Simulation summary

Calculations on Hf3Zr2CN4 (space group Immm) with DFT (PBEsol) yield a unit cell volume (Z = 2) of 233.9 Å³.

With r2SCAN+rVV10, we obtain for L-cysteine form I (C3H7NO2S) a unit cell volume of 515.8 Å³ and a number of atoms in the cell of 56.

With r2SCAN meta-GGA, we obtain for Cu3WO6 (space group Pa-3) a unit cell volume (Z = 8) of 934.4 Å³.

With r2SCAN meta-GGA, we obtain for NbFeB4 (space group Pbam) a unit cell volume of 199.4 Å³ and a number of formula units Z of 4.

With r2SCAN meta-GGA, we obtain for Y2MnIr4P3 (space group P-4m2) a unit cell volume (10 atoms) of 161.6 Å³.

With r2SCAN+rVV10+SOC, we obtain for BaCa2Pb3S6 (space group C2/m) a unit cell volume (24 atoms) of 630.3 Å³ and a volume per atom of 26.26 Å³.

Calculations on PbCrF4 (space group C2/m) with optPBE-vdW yield a unit cell volume (12 atoms) of 194.9 Å³.

With DFT (PBEsol), we obtain for Ru4Rh (space group I4/m) a unit cell volume (Z = 2) of 133.9 Å³.

With r2SCAN meta-GGA, we obtain for Sb3GaN4 (space group P3m1) a unit cell volume (8 atoms) of 124.1 Å³ and a volume per atom of 15.51 Å³.

Calculations on elemental tin (Sn) (space group P43212) with DFT (PBEsol) yield a unit cell volume (12 atoms) of 354.5 Å³.

With optB88-vdW, we obtain for CdSnS2 (space group P-6m2) a unit cell volume of 249.4 Å³ and a number of atoms in the cell of 8.

Calculations on ZrAl7 (space group Fm-3m) with GAM yield a unit cell volume of 520.4 Å³ and a number of formula units Z of 4.